Formula	Symmetry	Functional	Tuned SR EXX fraction [%]	Spread Ω of the Wannier function used in the optimal tuning [Å²]
delafossite CuYO₂	R3̄m	an optimally tuned hybrid (PBE-based)	27.8	1.20
chalcopyrite silver aluminum sulfide	-	an optimally tuned hybrid (PBE-based)	32.1	2.02